According to r²SCAN, Ga2Pd2Mg [#127] has a reflectivity at 450 nm of 53 %, a reflectivity at 550 nm of 61 %, a reflectivity at 633 nm of 62 % and a reflectivity at 650 nm of 62 %.
According to r²SCAN, La2RuRh3Sb4 [P-4m2] has a reflectivity at 450 nm of 39 %, a reflectivity at 550 nm of 47 %, a reflectivity at 633 nm of 51 % and a reflectivity at 650 nm of 52 %.
According to r²SCAN, CuAu-I-type PdMn has a pressure coefficient of the highest-frequency mode of 3.6 cm-1/GPa, a Gruneisen parameter of the highest phonon mode of 2.27, a smallest Gruneisen parameter of phonon modes at 50 cm-1 and above of 1.86 and a bulk modulus (K) of 141 GPa.
At the GGA-PBEsol level, V4W4Ta [#139] shows a calculated bandgap energy of 0.00 eV.
At the r²SCAN level, MgPa2Ca3P6 [#12] shows an electric field gradient Vzz at Pa of 6.72 ×10²¹ V/m², an EFG asymmetry parameter η at the Pa site of 0.19, an electric field gradient Vzz at Mg of 0.22 ×10²¹ V/m², an EFG asymmetry parameter η at the Mg site of 0.15, an absolute value of eQV_zz/h at the magnesium nucleus of 1.06 MHz and a max. NQR freq. (Mg) of 0.317 MHz.
At the r²SCAN level, Au3Pd4Mg2 [#12] shows an unscreened intraband plasma energy of 5.34 eV, a lowest of the three principal unscreened plasma energies of 4.63 eV, a LSPR quality factor −ε′/ε″ (λ = 633 nm) of 0.43, a solar energy absorption of an opaque layer of 36 %, a daylight transmittance of a 10 nm film of 29 % and a spectral width of the indefinite-permittivity range of 0.00 eV.
According to r²SCAN, Al4Ga2Hf3 [#12] has an electronic density of states N(EF) with SO coupling of 0.23 per eV per atom.
At the r2SCAN shifted to the HSE06 gap level, HfCuKSeS2 [#63] shows an a-axis refractive index at 589 nm of 2.84, a refractive index nb at 589 nm of 2.51 and a refractive index for 589 nm light polarised parallel to the c-axis of 3.21.